When Pd9GaSn2 [P4/mmm] is calculated with DFT-r2SCAN, the reflectance (450 nm) is 63 %, the reflectance (550 nm) is 67 %, the reflectance (633 nm) is 67 % and the reflectance (650 nm) is 66 %.
When intermetallic Sc6PtSn2 [#189] is calculated with DFT-r2SCAN, the reflectance (450 nm) is 39 %, the reflectance (550 nm) is 41 %, the reflectance (633 nm) is 42 % and the reflectance (650 nm) is 44 %.
We ran DFT-r2SCAN on Sc2ZrNiAg2Al3 [#38] and found that its reflectance (450 nm) is 50 %, its reflectance (550 nm) is 50 %, its reflectance (633 nm) is 53 % and its reflectance (650 nm) is 55 %.
When intermetallic Zr2NbAl [#63] is calculated with DFT-r2SCAN, the reflectance (450 nm) is 54 %, the reflectance (550 nm) is 53 %, the reflectance (633 nm) is 54 % and the reflectance (650 nm) is 55 %.
We ran DFT-r2SCAN on Ta4InC2As [P-6m2] and found that its reflectance (450 nm) is 48 %, its reflectance (550 nm) is 48 %, its reflectance (633 nm) is 47 % and its reflectance (650 nm) is 48 %.
We ran DFT-r2SCAN on strontium indium germanide (Sr3In9Ge2) [#71] and found that its reflectance (450 nm) is 66 %, its reflectance (550 nm) is 63 %, its reflectance (633 nm) is 63 % and its reflectance (650 nm) is 63 %.
We ran DFT-r2SCAN on intermetallic CaMg3Ag4 [#123] and found that its reflectance (450 nm) is 82 %, its reflectance (550 nm) is 85 %, its reflectance (633 nm) is 85 % and its reflectance (650 nm) is 85 %.
We ran DFT-r2SCAN on Au4Al2Sn [R-3m] and found that its reflectance (450 nm) is 78 %, its reflectance (550 nm) is 80 %, its reflectance (633 nm) is 78 % and its reflectance (650 nm) is 78 %.
We ran DFT-r2SCAN on Ca2PdCu3As4 [P-4m2] and found that its reflectance (450 nm) is 38 %, its reflectance (550 nm) is 32 %, its reflectance (633 nm) is 47 % and its reflectance (650 nm) is 49 %.
When ZrRhSn [P-62m] is calculated with DFT-r2SCAN, the reflectance (450 nm) is 52 %, the reflectance (550 nm) is 53 %, the reflectance (633 nm) is 51 % and the reflectance (650 nm) is 51 %.
We ran DFT-r2SCAN on Ba2Au6InAl [C2/m] and found that its reflectance (450 nm) is 56 %, its reflectance (550 nm) is 59 %, its reflectance (633 nm) is 62 % and its reflectance (650 nm) is 62 %.
We ran DFT-r2SCAN on CuGa3 [P4/mmm] and found that its reflectance (450 nm) is 88 %, its reflectance (550 nm) is 86 %, its reflectance (633 nm) is 87 % and its reflectance (650 nm) is 87 %.